DFT results

crystal & symmetry & functional & result \\
\hline
Fe2Ni & C2/m, no. 12 & r2SCAN meta-GGA & distance to the convex hull 47 meV per atom; cohesive energy (E_coh) 4.69 eV atom⁻¹; electronic density of states at the Fermi level N(E_F) 0.81 per eV per atom; bare Sommerfeld coefficient 5.70 mJ/(mol K²); ρ_calc 8.21 g/cm³ \\
BaCuGe & P213, no. 198 & r2SCAN meta-GGA & distance to the convex hull 41 meV per atom; cohesive energy (E_coh) 3.71 eV atom⁻¹; electronic density of states at the Fermi level N(E_F) 0.40 per eV per atom; bare Sommerfeld coefficient 2.85 mJ/(mol K²); ρ_calc 6.01 g/cm³ \\
TaNb2Mo & I4/mmm, no. 139 & r2SCAN meta-GGA & distance to the convex hull 21 meV per atom; cohesive energy (E_coh) 6.69 eV atom⁻¹; electronic density of states at the Fermi level N(E_F) 1.07 per eV per atom; bare Sommerfeld coefficient 10.12 mJ/(mol K²); ρ_calc 11.09 g/cm³; formation energy with SOC -0.083 eV atom⁻¹ \\
HoCoC2 & Amm2, no. 38 & r2SCAN meta-GGA & distance to the convex hull 0.0 meV per atom; electronic density of states at the Fermi level N(E_F) 0.35 per eV per atom; bare Sommerfeld coefficient 3.28 mJ/(mol K²); ρ_calc 8.80 g/cm³ \\
Zr2Mn7 & Cm, no. 8 & r2SCAN meta-GGA & distance to the convex hull 69 meV per atom; cohesive energy (E_coh) 3.82 eV atom⁻¹; electronic density of states at the Fermi level N(E_F) 0.58 per eV per atom; bare Sommerfeld coefficient 12.33 mJ/(mol K²); ρ_calc 6.47 g/cm³ \\
Ba2PdAuBi2 & P-6m2, no. 187 & r2SCAN+rVV10 & distance to the convex hull 0.0 meV per atom; cohesive energy (E_coh) 3.85 eV atom⁻¹; electronic density of states at the Fermi level N(E_F) 0.25 per eV per atom; bare Sommerfeld coefficient 3.60 mJ/(mol K²); ρ_calc 8.64 g/cm³; formation energy with SOC -0.865 eV atom⁻¹ \\
Hf2WB6 & R-3m, no. 166 & a learned potential, harmonic, at constant volume, without any electrons' part, on a structure that the potential relaxed and DFT didn't & harmonic heat capacity at 298 K by a learned potential 145.8 J/(mol K) \\
K2SnO2 & P212121, no. 19 & r2SCAN meta-GGA & Cv (T = 50 K) 37.5 J/(mol K); Cv (T = 100 K) 70.5 J/(mol K); Cv (T = 200 K) 99.5 J/(mol K); Cv (T = 298 K) 110.5 J/(mol K); Cv (T = 600 K) 120.5 J/(mol K); Cv (T = 1000 K) 123.0 J/(mol K) \\
Sr3Ce2UAs6 & C2/m, no. 12 & r2SCAN+rVV10 & cohesive energy (E_coh) 4.69 eV atom⁻¹; electronic density of states at the Fermi level N(E_F) 0.90 per eV per atom; bare Sommerfeld coefficient 25.6 mJ/(mol K²); ρ_calc 6.01 g/cm³; formation energy with SOC -1.463 eV atom⁻¹ \\
TlMn2OsO8 & Cmmm & r2SCAN+U & distance to the convex hull 121 meV per atom; electronic density of states at the Fermi level N(E_F) 0.24 per eV per atom; bare Sommerfeld coefficient 6.8 mJ/(mol K²); ρ_calc 7.88 g/cm³; formation energy with SOC -1.381 eV atom⁻¹ \\
LaFe2Al9 & I41/amd, no. 141 & r2SCAN meta-GGA & distance to the convex hull 28 meV per atom; cohesive energy (E_coh) 4.09 eV atom⁻¹; electronic density of states at the Fermi level N(E_F) 0.47 per eV per atom; bare Sommerfeld coefficient 13.4 mJ/(mol K²); ρ_calc 4.21 g/cm³ \\
YMgPt & Pnma & r2SCAN meta-GGA & distance to the convex hull 0.0 meV per atom; cohesive energy (E_coh) 4.85 eV atom⁻¹; electronic density of states at the Fermi level N(E_F) 0.49 per eV per atom; bare Sommerfeld coefficient 3.45 mJ/(mol K²); ρ_calc 8.04 g/cm³; formation energy with SOC -1.001 eV atom⁻¹ \\